First-principles data

According to r²SCAN+rVV10, rhombohedral HgIn$_{4}$As$_{4}$Se in R3m (absolute temperature 600 K) has a median group velocity of heat-carrying phonons along the direction of lowest thermal conductivity of 1.6 km s⁻¹ and a median relaxation time of heat-carrying phonons along the lowest-κ direction of 6.8 ps. According to r2SCAN, tetragonal SrAu$_{2}$In$_{6}$ in P4/mmm has a d$_{NN}$(Au–Au) of 2.71 Å, a minimum Au–In interatomic distance of 2.86 Å, a d$_{NN}$(In–In) of 3.17 Å and a minimum Sr–Au interatomic distance of 3.45 Å. At the r2SCAN level, hexagonal Y$_{3}$Ir$_{2}$In$_{3}$ in P$\bar{6}$2m shows a Δ$_{SC}$ of 0.28 meV, a relative spread of the superconducting gap of 79 %, a superconducting London penetration depth of 65 nm, a ξ of 220 nm, a phonon-enhanced Sommerfeld coefficient of 18 mJ/(K² mol of formula units) and a sum of the spin-up and spin-down DOS at the Fermi energy of 0.58 per eV per atom. At the r2SCAN level, a (1 1 1) slab of tetragonal ZrZn$_{2}$Sn in P4/mmm shows an E$_{vac}$ − E$_{F}$ of 4.35 eV. According to r2SCAN, Mn22CuB6 in Fm-3m, #225 has a density ρ of 6.96 g/cm³, an E$_{coh}$ of 4.03 eV per atom and a density of states at the Fermi level of 0.555 per eV per atom. According to r²SCAN+U, orthorhombic FeSO$_{4}$ in Pnma has a MFP above which phonons contribute half of κ$_{L}$ at 300 K from the Boltzmann transport equation with r²SCAN+U of 10.8 nm and a Γ$_{4ph}$/Γ$_{total}$ of heat-carrying phonons at 300 K (r2SCAN+U, BTE) of 13.8 %. At the r²SCAN+SOC level, tetragonal VRhPdCu in P4mm shows a V orbital magnetic moment (spin quantization axis along c) of -0.007 Bohr magnetons. At the r²SCAN with HSE06 band edges level, Ni2Ga3 on GaAs(110) (remark: this method failed its lab check) shows an n-type Schottky barrier height of 0.67 eV and a p-type Schottky barrier height of 0.56 eV. At the r²SCAN+rVV10 level, triclinic Mn(O$_{2}$)F$_{4}$ in P$\bar{1}$ shows a manganese 3d density of states at the Fermi energy per eV per manganese atom of 0.96, an oxygen 2p density of states at the Fermi energy per eV per oxygen atom of 0.38 and a fluorine 2p density of states at the Fermi energy per eV per fluorine atom of 0.11. According to r2SCAN, LaMn2Ge2 in I4/mmm has an average on-site force constant of La of 95 N/m, an average on-site force constant of Mn of 108 N/m and an average on-site force constant of Ge of 126 N/m. At the r2SCAN level, orthorhombic TlFe$_{2}$Se$_{2}$ in Cmcm shows a hole mass parallel to the c-axis of 0.67 m_0 and an effective hole mass parallel to a of 11 m_0. According to r2SCAN, hexagonal ScZr in P$\bar{6}$m2 has a K$_{0}$ of 75 GPa. At the r2SCAN level, Cu2SiSe3 in Imm2 (at 1 GPa) (remark: without LO-TO splitting) shows a maximum zone-center phonon frequency (no LO-TO splitting) of 434 cm-1. According to r2SCAN, amorphous Be2Y2O5 on monolayer WSe2 (remark: a learned potential made the glass; this method failed its lab check) has an insulator density of 4.353 g/cm³ and an ε$_{∞}$ of the gate dielectric of 3.491. At the r2SCAN level, TmNi2P2 in I4/mmm, #139 shows a cell volume per atom of 13.6 Å³/atom. At the r2SCAN level, a (2 1 1) slab of tetragonal Nb$_{5}$Ge$_{3}$ in I4/mcm shows a specific surface energy of 2.09 J m-2. According to MS-PBEl, a neutral S-on-Sb antisite (S$_\text{Sb}$) in trigonal La$_{3}$Sb$_{2}$S in P$\bar{3}$m1 (24-atom supercell, referenced to the pure elements) (remark: doubtful: it includes the strain energy of another functional's geometry) has an energy of formation of -1.44 eV. According to r²SCAN+rVV10, monoclinic Ba$_{6}$AsP$_{2}$S in P2$_{1}$/c has a distance to the convex hull of 126 meV/atom, an E$_{coh}$ of 4.02 eV per atom and a density ρ of 4.31 g/cm³. According to PBEsol+SOC, monoclinic BaSr$_{2}$S$_{3}$ in C2/c has a hole eff. mass (directional harmonic avg.) of 0.533 m_0 and an E − E(Immm ordering) of -0.419 meV/atom. At the r²SCAN with HSE06 band edges level, interstitial H (H$_\text{i}$) in tetragonal Ba$_{3}$Y$_{2}$O$_{6}$ in I4/mmm (at the defect's most favorable μ limit) shows a formation energy ΔE$_{f}$ with the Fermi level at the center of the bandgap of 0.39 eV. According to r2SCAN, hexagonal HoPdZn in P$\bar{6}$2m has a holmium 5d density of states at the Fermi energy per eV per holmium atom of 1.11, a palladium 4d density of states at the Fermi energy per eV per palladium atom of 0.15 and a zinc 3d density of states at the Fermi energy per eV per zinc atom of 0.008. According to r2SCAN, rhombohedral Li$_{2}$Ge$_{2}$TeSe$_{2}$ in R$\bar{3}$m has an ε$_{∞}$ of 15.60. According to r2SCAN, tetragonal Y$_{2}$Au$_{4}$Zn$_{3}$In in P$\bar{4}$m2 has a spectral position of the reflectivity minimum of 420 nm and a R at the reflectance dip of 40 %. At the r2SCAN level, monoclinic LaPd$_{9}$Cu$_{3}$ in C2/m shows a Cu 3d PDOS per atom integrated over occupied states of 9.7 and an E$_{F}$-referenced center of mass of the occupied Cu 3d partial DOS of -2.26 eV. Measurements on Mn3O4 (I41/amd) find a bulk modulus of 137 GPa (hausmannite, powder, isothermal, K' assumed 4, diamond anvil cell XRD). According to revPBE+D3, under hydrostatic pressure, hausmannite (Mn$_{3}$O$_{4}$) (remark: D3 may have made this false) has a K$_{0}$ of 120 GPa. At the r2SCAN level, tetragonal TiCu$_{2}$P in I4$_{1}$/amd shows a plasma frequency of 3.1 eV, a ⟨v_F²⟩^(1/2) of 0.30 ×10⁶ m/s, a sum of the spin-up and spin-down DOS at the Fermi energy of 0.53 per eV per atom, a λ of 0.46, an electron–phonon transport coupling constant λ$_{tr}$ of 0.39 and a λ$_{tr}$-weighted median phonon energy of 24 meV. At the r2SCAN level, orthorhombic Sc$_{5}$HfAl$_{2}$ in Pbam shows a minimum Sc–Al interatomic distance of 3.08 Å, a minimum Hf–Al interatomic distance of 3.09 Å and a d$_{NN}$(Sc–Sc) of 3.10 Å. According to r²SCAN+rVV10, orthorhombic PbGeTeSe in Pmn2$_{1}$ has a total magnetic moment per atom of 0.00 μ_B/atom. According to r2SCAN, trigonal ordered LiBa$_{0.5}$Sr$_{0.5}$As$_{0.5}$P$_{0.5}$ in P3m1 has a zz component of the P electric-field-gradient tensor in its principal axis system of 0.58 ×10²¹ V/m² and a P quadrupolar asymmetry parameter η$_{Q}$ of 0.00. According to r2SCAN, DyFe4Cu3O12 in Im-3, #204 has a DOS within ~0.4 eV of E$_{F}$ of 0.489 states/eV per atom, a near-E$_{F}$ spin polarization of -46.78 % and a maximum atom-resolved spin moment of 4.873 Bohr magnetons. At the r2SCAN level, monoclinic Mn$_{2}$RhSe$_{4}$ in C2/m shows an elastic stiffness constant C$_{44}$ of 11.3 GPa, an elastic stiffness constant C$_{55}$ of 32.9 GPa, an elastic stiffness constant C$_{66}$ of 34.0 GPa, an elastic stiffness constant C$_{15}$ of -10.3 GPa, an elastic stiffness constant C$_{25}$ of 5.8 GPa and an elastic stiffness constant C$_{35}$ of 10.1 GPa. At the r²SCAN shifted to the HSE06 gap level, cubic NaTl$_{2}$InF$_{6}$ in Fm$\bar{3}$m shows a RI (long-wavelength limit) of 1.72, an ε$_{∞}$ of 2.95, an index of refraction at 589 nm of 1.75, an Abbe number of 34, a direct-transition absorption onset at α = 1 × 10⁴ cm⁻¹ of 5.49 eV and a computed onset energy in excess of the band gap E$_{g}$ of 0.00 eV.